Computed values

formula & symmetry & system & functional & maximum p-type thermoelectric figure of merit at 600 K (κ_L scaled from 300 K) \\
\hline
chalcopyrite BeSiAs2 & - & - & derived from AMSET without the carriers' screening of phonons (r2SCAN's bands fitted to HSE06's, with spin-orbit coupling), and from the phonons' Boltzmann equation (r2SCAN) & 0.0463 \\
Sc2 Te3 & #70 & temperature: 300 & derived from AMSET without the carriers' screening of phonons (r2SCAN's bands fitted to HSE06's, with spin-orbit coupling), and from the phonons' Boltzmann equation (r2SCAN) & 0.3 \\
ordered CdSe0.2S0.8 & #160 & - & derived from AMSET without the carriers' screening of phonons (r2SCAN's bands fitted to HSE06's, with spin-orbit coupling), and from the phonons' Boltzmann equation (r2SCAN+rVV10) & 0.058 \\